Simulation summary

[DFT-r2SCAN] Cu₄Sr₃Si₄ (Immm): ε″ (interband, 3 eV) = 7.7, ε″ (interband, 5 eV) = 7.1
[r2SCAN+U] MnZnY₂O₆ (P2₁/c): Curie point temperature = 7.8 K, mean-field transition temperature T_MF = 11 K, Θ_CW = 11 K, width of the magnon spectrum = 3.1 meV, magnon stiffness constant D = 6.5 meV Å², exchange stiffness = 0.07 pJ/m
[DFT-r2SCAN] ZrHfO₄ (Pc), F–vacancy complex (FO–VZr), ordered alloy (remark: F_O–v_Zr(+1) can rearrange into a lower defect; the host may rearrange around F_O–v_Zr(+1); F_O–v_Zr can rearrange into a lower defect; v_Zr(0) can rearrange into a lower defect; the host may rearrange around v_Zr(0); v_Zr can rearrange into a lower defect): pairing energy for (F_O–Vac_Zr)⁺ formed from F_O⁺ + Vac_Zr⁰ (energy cost of separating the pair) = 0.55 eV
[DFT-r2SCAN] MgZr2Rh (P4mm), neutral Rh vacancy, 32-atom cell, from the pure elements: defect formation energy = 2.22 eV
[DFT-r2SCAN] Li₂TeO₄ (P4₁22): electron DOS effective mass = 0.63 mₑ, conduction band effective density of states N_c at 300 K = 1.3e+19 per cm³, energy separation between the two lowest conduction bands = 0.96 eV, effective mass (holes) = 8.3 mₑ, DOS effective mass m*_DOS (holes) = 10 mₑ, effective DOS N_v (T = 300 K) = 8.4e+20 per cm³
[PET-OMat-S (machine-learned potential)] NiRbCsO₂ (Cmcm): atomic volume = 25.5 Å³/atom
[r2SCAN+rVV10] AcSI (R-3m): formation energy relative to the convex hull = 20 meV per atom, energy of cohesion = 5.04 eV/atom, D_calc = 5.61 g/cm^3, formation enthalpy with spin-orbit coupling = -2.239 eV/atom
[DFT-HSE06] C₁₁H₁₆O₆ (P2₁): computed band gap = 5.82 eV
[DFT-r2SCAN] AlFe₆Ge (P4/mmm): occupation n_3d per Fe atom = 6.8, band center ε_3d − E_F of occupied Fe states = -2.70 eV, occupation n_3p per Al atom = 2.7, band center ε_3p − E_F of occupied Al states = -3.82 eV, occupation n_4s per Ge atom = 1.5, band center ε_4s − E_F of occupied Ge states = -10.09 eV
[DFT-r2SCAN] Ru₂CaSiAs (I4mm): position of the reflectivity dip = 430 nm, reflectivity at the dip wavelength = 34 %
[DFT-r2SCAN] Ca2Pd5Zn12 (R-3m): width of the hyperbolic region = 0.00 eV, interband ε_2 averaged over 800–2500 nm = 56
[DFT-r2SCAN] Al₃Au₄Sc₂ (Cmce): N(E_F) with SOC = 0.36 per eV per atom